Calculated properties

BaIn2As2 (R-3m, no. 166) | r2SCAN+rVV10 | field gradient Vzz (Ba): -1.62 ×10²¹ V/m² | field gradient's asymmetry (Ba): 0.00 | quadrupole coupling size (Ba): 9.25 MHz | highest NQR line (Ba): 4.63 MHz | field gradient Vzz (In): -10.1 ×10²¹ V/m² | field gradient's asymmetry (In): 0.00